- PdGe$_7$V$_8$O$_{32}$ (space group Fmm2, no. 42): r2SCAN+U unit cell volume (192 atoms) 1851 Å³
- C40 TiSi$_2$: r²SCAN unit cell volume 125.8 Å³, number of atoms in the cell 9
- Au$_3$Cu$_4$ (space group Fmmm, no. 69): r²SCAN unit cell volume (28 atoms) 395.8 Å³
- Mg3Zn3Te2Se4 (space group Cm): PBEsol unit cell volume 629.1 Å³, number of atoms in the cell 24, volume per atom 26.21 Å³
- GaRuO$_4$ (space group P2/c, no. 13): r²SCAN unit cell volume (Z = 2) 122.0 Å³
- BaGdFe4O7 (space group P21): PBE+U unit cell volume (26 atoms) 386.9 Å³
- Hf$_2$TiC$_2$N (space group P$\bar{3}$m1, no. 164): PBEsol unit cell volume 67.32 Å³, number of atoms in the cell 6
- Cd$_2$Zn$_3$O$_5$ (space group R3m, no. 160): MACE-MPA-0 (machine-learned potential) unit cell volume (hexagonal axes, 30 atoms) 423.6 Å³
- NaIn$_2$GaF$_6$ (space group Fm$\bar{3}$m, no. 225): PBEsol unit cell volume 590.9 Å³, number of formula units Z 4
- PbCaTi$_2$O$_6$ (space group Cmcm, no. 63): MACE-MPA-0 (machine-learned potential) unit cell volume 482.5 Å³, number of formula units Z 4
- Th6Mn23-type Zr$_6$Fe$_{23}$: r²SCAN unit cell volume (116 atoms) 1622 Å³
- As (space group C2/m, no. 12): PBE+D3(BJ) unit cell volume 38.96 Å³, number of atoms in the cell 2
- TiTaCo$_6$ (space group P4/mmm, no. 123): PBE unit cell volume (Z = 1) 95.62 Å³
- RhPd4Ga2Ge (space group Pbam): r2SCAN+rVV10 unit cell volume (Z = 2) 229.1 Å³, volume per atom 14.32 Å³
- MgGaAlSe$_3$Te (space group P1, no. 1): PBEsol+D3 unit cell volume (Z = 1) 182.2 Å³
- AgAsO3 (space group C2/m): HISS unit cell volume 240.4 Å³, number of atoms in the cell 20, volume per atom 12.02 Å³